C$_{3}$H$_{6}$N$_{10}$O$_{3}$ in P1, at 6 GPa / mBEEF (remark: doubtful) / electron band mass: 4.78 m_0
BaSrMnTe3 in Pnma / r²SCAN+rVV10 / electron band mass: 0.67 m_0